- La4KSiTe4 (R-3m, #166): DFT-r2SCAN total magnetic moment 0.00 μB/formula unit
- CuAlCl4 (Pbca): HSE06+D3 net moment 0.00 μB/formula unit
- Co2B2O3Se3 (P1, #1): r²SCAN+rVV10 (remark: the magnetic order is undecided) net moment 0.23 μB/formula unit
- Fe3Ni4Si (I4/mmm): DFT-r2SCAN (remark: another spin order may be lower) total magnetic moment 10.61 μB/formula unit
- Fe2Na2OSe2 (I4/mmm, #139): DFT-HSE06 (remark: other calculations of this phase find no net moment) magnetic moment 8.00 μB per formula unit
- GaCrB2O6 (R-3, #148): DFT-HSE06 magnetic moment per formula unit 3.0 μB
- Al2VCs2As4 (P42/mcm, #132): r²SCAN+rVV10 (remark: the magnetic order is undecided) magnetic moment 1.00 μB/formula unit
- rhombohedral perovskite CoLaO3: DFT-r2SCAN net moment per formula unit 0.00 μB
- Ba5AlMo2O11 (Pnma): r²SCAN+U total magnetization per formula unit 0.00 μ_B
- BaCuZnP2 (I-4m2): DFT-r2SCAN total magnetic moment per formula unit 0.00 μB
- Au3Sr (P63/mmc, #194): DFT-PBE total magnetization per formula unit 0.00 μ_B
- PtPd6IrCo2 (P4/nmm, #129): DFT-r2SCAN magnetic moment 0.00 μB/formula unit
- PtSi2 (Cmce, #64): DFT-r2SCAN net moment 0.00 μB/formula unit
- FeCeGeH2 (P63/mmc, #194): DFT-r2SCAN total magnetization per formula unit 0.00 μ_B
- Tl2Pd5NiH (P4/mmm, #123): DFT-PBEsol magnetic moment 0.46 μB per formula unit
- Ti2HfN2 (Immm, #71): DFT-r2SCAN net moment per formula unit 0.00 μB